Calculations on GeAs (No. 12) with r²SCAN+rVV10 yield a monolayer thickness excluding van der Waals radii of 5.02 Å, an interlayer d-spacing of the bulk of 6.77 Å and a closest interlayer contact distance of 3.47 Å.
With r²SCAN, we obtain for AuPdSrBa (No. 38) an unscreened Drude ħω_p of 3.58 eV, a minimum unscreened plasma energy over polarizations of 3.17 eV, a position of the lowest plasmon resonance of 8.08 eV, a plasmonic figure of merit −ε′/ε″ at 633 nm of 0.25, an absorptance averaged over the solar spectrum in the opaque limit of 51 % and a daylight transmission at 10 nm thickness of 40 %.